1. α-aluminium oxide (space group R-3c), Cu–Ga defect pair ($\mathrm{Cu_{i}}$–$\mathrm{Ga_{Al}}$): hybrid DFT (HSE06) total magnetic moment in charge state +3 2 μ_B, total magnetic moment in charge state +2 1 μ_B, total magnetic moment in charge state +1 0 μ_B
2. monoclinic HfO2 (space group P21/c), N on O's site next to interstitial Cu: hybrid DFT (HSE06) total magnetic moment in charge state +2 0 μ_B, total magnetic moment in charge state +1 1 μ_B, total magnetic moment in charge state 0 0 μ_B
3. hexagonal gallium(III) nitride, P–Cd defect pair ($\mathrm{P_{N}}$–$\mathrm{Cd_{Ga}}$): hybrid DFT (HSE06) (remark: Cd_Ga–P_N(+4) can rearrange into a lower defect; Cd_Ga–P_N(+4) may not be converged; Cd_Ga–P_N can rearrange into a lower defect) total magnetic moment in charge state +4 1 μ_B
4. quartz (silicon dioxide) (space group P3$_{2}$21), H–vacancy defect pair ($\mathrm{H_{i}}$–$\mathrm{V_{Si}}$): hybrid DFT (HSE06) (remark: v_Si–H_i(-3) may not be converged) total magnetic moment in charge state -3 0 μ_B
5. beta-silicon nitride, vacancy–P defect pair ($\mathrm{V_{Si}}$–$\mathrm{P_{Si}}$): hybrid DFT (HSE06) (remark: the host may rearrange around P_Si–v_Si(+1); P_Si–v_Si can rearrange into a lower defect) total magnetic moment in charge state +1 2 μ_B
6. 4H-SiC (space group P63mc), B on C's site next to a vacancy of Si: hybrid DFT (HSE06) (remark: B_C–v_Si can rearrange into a lower defect) total magnetic moment in charge state -3 0 μ_B
7. monoclinic ZrO2 (space group P21/c), Al on Zr's site next to Si on Zr's site: hybrid DFT (HSE06) (remark: the host may rearrange around Al_Zr–Si_Zr(+1)) total magnetic moment in charge state +1 2 μ_B